DFT results

Q: What does DFT-PBEsol give for Bi2CaO8Sn (Cmm2)?
A: The energy relative to the Cmmm ordering is 6.505 meV/atom.